According to DFT-HSE06, Hf2TiO6 in Pbcn has a magnetic moment of 0.00 μB/formula unit.
According to DFT-r2SCAN, trigonal Co2CuTe in P-3m1, trigonal (remark: the magnetic order is undecided) has a net moment per formula unit of 3.71 μB.
At the r2SCAN+U level, orthorhombic MgMnF4 in Cmmm, orthorhombic (remark: the magnetic order is undecided) shows a magnetic moment of 5.00 μB/formula unit.
At the DFT-r2SCAN level, tetragonal Mg2Ni2RuZn5 in P4/mbm, tetragonal shows a magnetic moment of 1.2 μB/formula unit.
According to r2SCAN+rVV10, cubic KLi2Bi in Fm-3m, cubic has a net moment per formula unit of 0.00 μB.
According to vdW-DF-cx, SiSe in Cmcm has a total magnetic moment of 0.00 μB/formula unit.
According to DFT-PBE, rhombohedral Li9Si2 in R-3m, rhombohedral has a magnetic moment per formula unit of 0.00 μB.
According to DFT-r2SCAN, orthorhombic BiTi8O7 in Cmmm, orthorhombic (remark: the magnetic order is undecided) has a total magnetic moment per formula unit of 0.89 μB.
At the AM05 level, trigonal TiNb2CN2 in P3m1, trigonal shows a magnetic moment of 0.24 μB/formula unit.
According to DFT-PBE, monoclinic La2MgCrO6 in P2_1/c, monoclinic has a magnetic moment of 2.0 μB/formula unit.
At the DFT-r2SCAN level, LiCo2BO4 in I-42m shows a total magnetic moment of 0.00 μB/formula unit.
At the DFT-PBE level, tetragonal Tm2Pt2Sn in P4/mbm, tetragonal (remark: 4f moments left out) shows a net moment per formula unit of 0.00 μB.
At the DFT-r2SCAN level, tetragonal CaY3Mg4 in P4/mmm, tetragonal shows a net moment of 0.38 μB/formula unit.
According to PBE0, PbSi3O8 in Immm has a total spin moment of 0.00 μB per formula unit.
According to DFT-PBE, hexagonal Cs5LiSb2 in P6_3/mmc, hexagonal has a total magnetic moment of 0.00 μB/formula unit.
At the HISS level, monoclinic MnPtRhPd6 in Cm, monoclinic (remark: not the ground state) shows a total magnetic moment of 8.54 μB per formula unit.